Compound & Symmetry & Method & Absorption cross section per particle volume (C$_{abs}$/V) for a small sphere immersed in water, 400 to 700 nm [μm²/μm³] & Absorption cross section per particle volume (C$_{abs}$/V) for a small sphere immersed in water, 700 to 1350 nm [μm²/μm³] \\
\hline
Al$_6$ZnPd$_5$ & P2/m, No. 10 & r2SCAN & 21 & 6.1 \\